Task: estimate the r2SCAN result for a neutral Mn-site vacancy in MnCu3 (Pm-3m, cubic) (μ_Mn at the Mn-rich limit).
Answer: unrelaxed defect formation energy 1.50 eV and change in total magnetic moment 4.3 μ_B

Task: estimate the r2SCAN result for a neutral O-site vacancy in Ba2MgB6O12 (R-3, rhombohedral) (Wyckoff site 18f, x = 0.05, y = 0.22, z = 0.41, O-rich chemical potential).
Answer: unrelaxed defect formation energy 6.96 eV and change in total magnetic moment 0.0 μ_B

Q: What does r2SCAN give for a neutral Mg-site vacancy in CaMg2Ni9 (R-3m, rhombohedral) (μ_Mg at the Mg-rich limit)?
A: The unrelaxed defect formation energy is 2.72 eV.

Task: estimate the r2SCAN result for a neutral O-site vacancy in SrRu2O6 (P-31m, trigonal) (μ_O at the O-rich limit).
Answer: unrelaxed defect formation energy 3.56 eV and change in total magnetic moment 0.0 μ_B

Task: estimate the r2SCAN result for a neutral O-site vacancy in Cu2CdO4 (I41/a, tetragonal) (μ_O at the O-rich limit).
Answer: unrelaxed defect formation energy 2.52 eV

Task: estimate the r²SCAN+rVV10 result for a neutral O vacancy in Pb4(CO3)Cl6·H2O (P21/m) (site 2e at 0.75 0.25 0.57, O-rich).
Answer: unrelaxed defect formation energy 6.55 eV and change in total magnetic moment 0.0 μ_B

Q: What does r2SCAN give for a neutral Ni-site vacancy in La5Ni2Al3 (Cmcm, orthorhombic) (μ_Ni at the Ni-rich limit)?
A: The unrelaxed defect formation energy is 1.41 eV and the change in total magnetic moment is 0.0 μ_B.

Task: estimate the r2SCAN result for a neutral Rh-site vacancy in Mg5MnRh6 (Cmmm, orthorhombic) (Wyck. 8n, frac. coords [0, 0.16, 0.25], μ at the Rh-rich limit).
Answer: unrelaxed defect formation energy 1.41 eV and change in total magnetic moment 0.1 μ_B

Q: What does r2SCAN give for a neutral C-site vacancy in ZrNb3Ga2C2 (P3m1, trigonal) (Wyckoff position 1c at (2/3, 1/3, 0.41), C-rich limit)?
A: The unrelaxed defect formation energy is 2.68 eV and the change in total magnetic moment is 0.0 μ_B.

Q: What does r²SCAN+rVV10 give for a neutral Te-site vacancy in Hf2Te3 (R-3, rhombohedral) (μ_Te at the Te-rich limit)?
A: The unrelaxed defect formation energy is 4.22 eV.

Q: What does r2SCAN give for a neutral P-site vacancy in Fe5B2P (I4/mcm, tetragonal) (μ_P at the P-rich limit)?
A: The unrelaxed defect formation energy is 2.37 eV and the change in total magnetic moment is 2.6 μ_B.

Task: estimate the r2SCAN result for a neutral Rh-site vacancy in Zr6Rh7Al16 (Fm-3m, cubic) (4a site (0, 0, 0), Rh-rich conditions).
Answer: unrelaxed defect formation energy 3.23 eV and change in total magnetic moment -0.3 μ_B

Q: What does r2SCAN give for a neutral Sr vacancy in Sr3P3N7 (P2/c) (site 2e at 0 0.04 0.25, Sr-rich)?
A: The unrelaxed defect formation energy is 7.49 eV.

Q: What does r²SCAN+rVV10 give for a neutral O vacancy in Tl2Te2O5 (P21/c) (site 4e at 0.23 0.13 0.74, O-rich)?
A: The unrelaxed defect formation energy is 3.06 eV and the change in total magnetic moment is 0.0 μ_B.

Q: What does r2SCAN give for a neutral Pt vacancy in Ni7PtSi8 (P-1) (Pt-rich)?
A: The unrelaxed defect formation energy is 3.27 eV and the change in total magnetic moment is 0.0 μ_B.

Task: estimate the r2SCAN result for a neutral Zr vacancy in ZrCu12 (I4/mmm) (Zr-rich).
Answer: unrelaxed defect formation energy 2.96 eV and change in total magnetic moment 0.0 μ_B

Task: estimate the r2SCAN result for a neutral Al-site vacancy in Al4GeO8 (C2/m, monoclinic) (Al-rich chemical potentials, position 4i, (x, y, z) = (0.46, 0, 0.29)).
Answer: unrelaxed defect formation energy 13.41 eV and change in total magnetic moment 1 μ_B

Q: What does r2SCAN give for a neutral Ag-site vacancy in Ag3P11 (Cm, monoclinic) (2a site (0.29, 0, 0.03), Ag-rich conditions)?
A: The unrelaxed defect formation energy is 0.89 eV.

Task: estimate the r2SCAN result for a neutral monovacancy in β-tin (I41/amd, tetragonal) (μ_Sn at the Sn-rich limit).
Answer: unrelaxed defect formation energy 0.81 eV

Q: What does r2SCAN give for a neutral Co vacancy in Co2RuGa3 (P4/mmm) (Co-rich)?
A: The unrelaxed defect formation energy is 0.51 eV and the change in total magnetic moment is 1.1 μ_B.

Q: What does r2SCAN give for a neutral La-site vacancy in La2CuMnSe5 (Cmc21, orthorhombic) (4a site (0, 0.12, 0), La-rich conditions)?
A: The unrelaxed defect formation energy is 7.17 eV and the change in total magnetic moment is -2.6 μ_B.

Q: What does r2SCAN give for a neutral O-site vacancy in Ag3TaO4 (C2/c, monoclinic) (Wyckoff site 8f, x = 0.14, y = 0.27, z = 0.73, O-rich chemical potential)?
A: The unrelaxed defect formation energy is 4.24 eV and the change in total magnetic moment is 0.0 μ_B.

Task: estimate the r2SCAN result for a neutral Sc-site vacancy in Y3ScRh8 (R3m, rhombohedral) (μ_Sc at the Sc-rich limit).
Answer: unrelaxed defect formation energy 3.57 eV and change in total magnetic moment 0.0 μ_B

Task: estimate the r2SCAN result for a neutral Ag-site vacancy in proustite (silver thioarsenite) (μ_Ag at the Ag-rich limit).
Answer: unrelaxed defect formation energy 0.53 eV

Task: estimate the r2SCAN result for a neutral S-site vacancy in stannite CZTS (μ_S at the S-rich limit).
Answer: unrelaxed defect formation energy 3.08 eV and change in total magnetic moment 0.0 μ_B

Q: What does r²SCAN+rVV10 give for a neutral O vacancy in α-Bi2O2(SeO3) (Aem2) (site 8d at 0.3 0.16 0.75, O-rich)?
A: The unrelaxed defect formation energy is 3.08 eV and the change in total magnetic moment is 0.0 μ_B.

Q: What does r2SCAN give for a neutral Pd-site vacancy in PdSbSe (P213, cubic) (μ_Pd at the Pd-rich limit)?
A: The unrelaxed defect formation energy is 1.67 eV and the change in total magnetic moment is 0.0 μ_B.

Q: What does r2SCAN give for a neutral Ir-site vacancy in CaFeIrSi2 (I-4m2, tetragonal) (μ_Ir at the Ir-rich limit)?
A: The unrelaxed defect formation energy is 3.11 eV and the change in total magnetic moment is 0.6 μ_B.

Task: estimate the r2SCAN result for a neutral Te-site vacancy in CuTe2 (copper ditelluride) (Pa-3, cubic) (μ_Te at the Te-rich limit).
Answer: unrelaxed defect formation energy 1.11 eV and change in total magnetic moment 0.0 μ_B

Task: estimate the r²SCAN+rVV10 result for a neutral As-site vacancy in CuAu-ordered GaSb0.5As0.5 (P-4m2, tetragonal) (μ_As at the As-rich limit).
Answer: unrelaxed defect formation energy 3.81 eV

Q: What does r2SCAN give for a neutral Cl-site vacancy in Pr3UO6Cl3 (P63/m, hexagonal) (μ_Cl at the Cl-rich limit)?
A: The unrelaxed defect formation energy is 3.45 eV and the net magnetic moment change without the 4f contribution is 1 μ_B.

Q: What does r2SCAN give for a neutral O-site vacancy in ZnGeO3 (zinc metagermanate) (Pnma, orthorhombic) (8d (0.19, 0.56, 0.68), O-rich chemical potentials)?
A: The unrelaxed defect formation energy is 5.02 eV and the change in total magnetic moment is 0.0 μ_B.